Calculated properties

According to HSE06+BSE, CAl4Cl6O (R3m, #160) has a binding energy E_b of the lowest-energy direct exciton of 1.547 eV and an excitation energy of the lowest-lying bright excitonic state of 2.016 eV. At the LAK level, the (100) surface plane of Rb5Cl4I (C2/m, #12) (6.8 Å film) shows a surface electron affinity of 1.5 eV.